| Formula | Theory | Collinear spin Hall conductivity from r2SCAN with spins parallel to the spin current [ħ/e S/cm] | Spin-Hall conductivity (SHC) at the r²SCAN level [ħ/e S/cm] |
|---|---|---|---|
| alpha-WB | r²SCAN, intrinsic part, bands filled at 300 K | 39 | -202 |